| Formula | Space group | System | Theory | Remark | Result |
|---|---|---|---|---|---|
| Ba2ZnS3 | Pnma | 600 K | r2SCAN+rVV10 | - | κL 1.1 W m⁻¹ K⁻¹; phonon thermal conductivity of the isotopically pure crystal 1.1 W m⁻¹ K⁻¹; phonon thermal conductivity κph in grains of size 100 nm 0.89 W m⁻¹ K⁻¹; phonon thermal diffusivity Dph 0.68 mm²/s; volumetric specific heat at constant volume 1.55 MJ/(m³ K); heat-capacity-weighted anharmonic linewidth-to-frequency ratio in percent 4.9 |
| NaBaBi | P-62m | 300 K | r2SCAN+rVV10 | - | phonon frequency below which 50% of the heat is carried 37 1/cm; phonon frequency below which 90% of the heat is carried 62 1/cm |
| LiAlS2 | Pna21 | - | DFT-r2SCAN | - | lattice thermal conductivity along the most conductive direction at 300 K (BTE, r2SCAN) 18.48 W m⁻¹ K⁻¹ |
| InAsS2 | C2/m | - | DFT-PBEsol | - | effective mass of electrons 0.20 mₑ |
| 3R-ZrCl2 | - | 300 K | r2SCAN+rVV10 | - | median heat-carrier speed in the most thermally conductive direction 2.8 km/s; median lifetime of heat-carrying phonons along the direction of highest thermal conductivity 18 ps |
| V2CoRu | P4/mmm | - | DFT-r2SCAN | - | magnetic moment per atom 0.68 Bohr magnetons per atom |
| AuPbAs | P3m1 | - | RPA@r2SCAN | - | heat of formation -0.02 eV atom⁻¹ |
| Cu2CdSnSe4 | Pmm2 | - | DFT-PBEsol | - | heat of formation -0.31 eV atom⁻¹ |
| MgCu4Al3 | P4/mmm | - | DFT-r2SCAN | - | unsigned quadrupole coupling constant (QCC) of Cu 2.26 MHz; frequency of the uppermost Cu NQR line 1.14 MHz |
| ordered CaTiSn0.5Si0.5O5 | C2 | +2.25% biaxial strain parallel to (010), zero out-of-plane strain | PET-OMAD-S (machine-learned potential) | - | lowest zone-center optical phonon frequency (negative if imaginary) -208.4 1/cm |
| Zn(0001) [P63/mmc]/BaSe(100) [Fm-3m] interface | - | - | r2SCAN+rVV10 | - | d_min (film–substrate) 2.62 angstrom; interface dipole Δ 1.33 eV |
| ScInIrO6 | P-31c | 300 K | DFT-r2SCAN | - | κL 9.6 W m⁻¹ K⁻¹; phonon thermal conductivity of the isotopically pure crystal 9.6 W m⁻¹ K⁻¹; phonon thermal conductivity κph in grains of size 100 nm 5.5 W m⁻¹ K⁻¹; phonon thermal diffusivity Dph 3.6 mm²/s; volumetric specific heat at constant volume 2.64 MJ/(m³ K); heat-capacity-weighted anharmonic linewidth-to-frequency ratio in percent 1.4 |
| Y3CuIn5 | P-62m | - | DFT-r2SCAN | - | ⟨ε2^inter⟩ (800–2500 nm) 34 |
| KAgBiCl6 | C2 | - | r2SCAN+rVV10 shifted to the HSE06 gap | - | calculated absorption threshold measured from the band-gap energy 0.04 eV; lowest photon energy with direct absorption coefficient α_dir ≥ 10 μm⁻¹ 2.78 eV; linear absorption coefficient (direct transitions, 589 nm) 0.23 per μm; ideal solar conversion efficiency of a 0.5 micron thick PV cell without phonon-assisted absorption 22.0 % |
| GdCrO4 | I4122 | - | r2SCAN+U | - | average phonon frequency of the Gd atoms 131 1/cm; average phonon frequency of the Cr atoms 401 1/cm; average phonon frequency of the O atoms 415 1/cm |
| La3(TeO6)(BO3) | P63 | - | DFT-r2SCAN | - | upper limit of the phonon spectrum 1336 1/cm; ωLO,max at Γ 1336 1/cm; centroid of the phonon DOS 389 1/cm; Debye temperature from the mean lattice vibrational frequency 747 K; largest phonon DOS gap 316 1/cm; zero-point vibrational energy 72.4 meV per atom |
| SrS2O6 | R3 | sheet, 1 layer | rVV10 | - | energy of cleavage 0.12 J/m2 |
| Bi6TiV2O16 | C2 | - | DFT-r2SCAN | signs depend on the cell's orientation | ionic part of the EO coefficient r32 4.92 pm/V; ionic part of the EO coefficient r43 4.81 pm/V; ionic part of the EO coefficient r61 3.15 pm/V; ionic part of the EO coefficient r22 2.14 pm/V; ionic part of the EO coefficient r63 2.49 pm/V; ionic part of the EO coefficient r12 -2.00 pm/V |
| Ru(0001) on top of NaTaO3(120) | - | - | r2SCAN+rVV10 | - | interfacial distance 1.50 angstrom |
| C9H17NO2 | P-1 | - | DFT-r2SCAN | - | r2SCAN band gap without spin-orbit coupling 5.42 eV |
| Pr2Mn3Sb4S12 | P-1 | - | DFT-HSE06 | 4f levels left out | calculated Eg 1.77 eV |
| Co2VO4 | Cm | - | r2SCAN+U | - | mass density 5.23 g/cc; signed distance to the hull of all other phases (positive above) 54 meV per atom |
| Ba(PF6)2 | P1 | - | r2SCAN+rVV10 | - | pressure coefficient of the band gap dE_g/dP 79.9 meV/GPa; calculated band gap volume deformation potential -1.61 eV; calculated derivative of the smallest direct gap with respect to ln V -1.91 eV; bulk modulus 20.2 GPa |
| Ba2PdPtZn6 | Fm-3m | - | DFT-r2SCAN | - | mass density 6.88 g/cc |